Computed values

When CoPdSn2 intermetallic (P-3m1) is calculated with DFT-PBEsol, the unit-cell volume (Z = 1) is 72.08 Å³ and the volume per atom is 18.02 Å³.
We ran PBEsol+D3(BJ) on silver scandium oxide (AgScO2) (C2/m) and found that its volume of the conventional unit cell (Z = 2) is 105.7 Å³.
When In6P4SbAs (Cm) is calculated with DFT-r2SCAN, the unit cell volume is 662.5 Å³, the number of atoms in the cell is 24 and the volume per atom is 27.60 Å³.
We ran DFT-HSE06 on strontium zinc tin oxide (SrZnSn2O6) (C2/m) and found that its unit cell volume (Z = 2) is 301.4 Å³.